Calculated properties

formula & space group & method & volume of the conventional unit cell (15 atoms) [Å³] & volume per atom [Å³] \\
\hline
trigonal Sn3Pt6Mg5Sc & P3m1, trigonal & DFT (PBE) & 293.6 & 19.57 \\